Simulation summary

Compound & Space group & Case & Method & Remark & r²SCAN co-adsorption energy of adjacent CH4 fragments [eV] \\
\hline
Ni2Si & P-62m & (11-21) surface & DFT (r2SCAN) & on the first side of (11−21), nearest to Ni & 0.07 \\